Simulation summary

At the PBEsol+D3 level, Au4 Ge2 Hg1 S8 Zn1 (Pm, #6) (remark: doubtful: it includes the strain energy of another functional's geometry) shows a mixing enthalpy with respect to Pmn21 Au2HgGeS4 and Pmn21 Au2ZnGeS4 of 4.321 meV/atom.